Computed values

formula & symmetry & method & formation enthalpy [eV atom⁻¹] \\
\hline
intermetallic Zr2VIn3 & R-3m, no. 166 & HSE06 & -0.3 \\
Cd3SSeTe & P63mc, no. 186 & r2SCAN & -0.7 \\